Calculated properties

Crystal & Space group & Functional & Result \\
\hline
hexagonal Zr5In3Ga & No. 193 & r2SCAN & nearest neighbours (Zr–Ga) 2.73 Å; nearest neighbours (Zr–Zr) 2.96 Å; nearest neighbours (Zr–In) 2.98 Å \\
RbBe2AsH2 & Cmcm & r2SCAN & nearest neighbours (Be–H) 1.52 Å; nearest neighbours (Be–As) 2.26 Å; nearest neighbours (Rb–H) 3.16 Å \\
tetragonal La4SnS3 & No. 139 & r2SCAN+rVV10 & nearest neighbours (La–S) 2.92 Å; nearest neighbours (La–Sn) 3.04 Å \\
monoclinic FrGaHP3O10 & No. 5 & r2SCAN & nearest neighbours (H–O) 1.19 Å; nearest neighbours (P–O) 1.50 Å; nearest neighbours (Ga–O) 1.94 Å; nearest neighbours (Fr–O) 3.10 Å \\
tetragonal Y2CuIn & No. 123 & r2SCAN & nearest neighbours (Y–Cu) 3.02 Å; nearest neighbours (Y–In) 3.26 Å \\
monoclinic LiTl2U2S6 & No. 12 & r2SCAN+rVV10 & nearest neighbours (U–S) 2.65 Å; nearest neighbours (Li–S) 2.69 Å; nearest neighbours (Tl–S) 3.17 Å \\
Cu2AlTeSe2 & Cmc21 & r2SCAN & nearest neighbours (Cu–Se) 2.38 Å; nearest neighbours (Al–Se) 2.40 Å; nearest neighbours (Cu–Te) 2.59 Å \\
monoclinic Na2LiCeF8 & No. 10 & r2SCAN & nearest neighbours (Li–F) 1.90 Å; nearest neighbours (F–F) 1.95 Å; nearest neighbours (Ce–F) 2.17 Å; nearest neighbours (Na–F) 2.31 Å \\
tetragonal Mg2NiPd & No. 123 & r2SCAN & nearest neighbours (Mg–Ni) 2.68 Å; nearest neighbours (Mg–Pd) 2.68 Å \\
orthorhombic Cu5As & No. 67 & r2SCAN & nearest neighbours (Cu–Cu) 2.50 Å; nearest neighbours (Cu–As) 2.58 Å \\
SrUO3 & Pnma & r2SCAN+U & nearest neighbours (U–O) 2.24 Å; nearest neighbours (Sr–O) 2.50 Å \\
hexagonal ScPd2Zn3 & No. 191 & r2SCAN & nearest neighbours (Zn–Zn) 2.54 Å; nearest neighbours (Pd–Zn) 2.61 Å; nearest neighbours (Sc–Pd) 2.93 Å \\